Calculated properties

We ran DFT (r2SCAN) on C<sub>2</sub>Mn<sub>3</sub>PtV<sub>2</sub> [#8] (remark: doubtful) and found that its net magnetic moment μ is 0.71 Bohr magnetons per atom.
We ran r2SCAN+rVV10 shifted to the HSE06 gap on Br<sub>8</sub>KNaPu<sub>2</sub> [#10] and found that its refractive index in the long-wavelength limit is 1.73, its clamped-ion dielectric permittivity ε(∞) is 2.98, its index of refraction at 589 nm is 1.75, its long-wavelength birefringence is 0.075, its birefringence value (Δn) at λ = 589 nm is 0.082 and its V<sub>d</sub> is 39.
When H-terminated diamond(111) contacted by TaB<sub>2</sub> is calculated with r2SCAN with HSE06 band edges (remark: this method failed its lab check), the Schottky barrier Φ<sub>n</sub> is 4.83 eV and the Schottky barrier Φ<sub>p</sub> is 0.47 eV.
When a holmium-on-palladium substitution in PdSe (palladium(II) selenide) [#135] (8g site at (0.11, 0.61, 0.25)) is calculated with r2SCAN with HSE06 band edges (remark: further charges may be stable; 4f levels left out), the ε(+1/0) − E<sub>v</sub> is 0.91 eV and the E<sub>c</sub> − ε(+1/0) is 0.01 eV.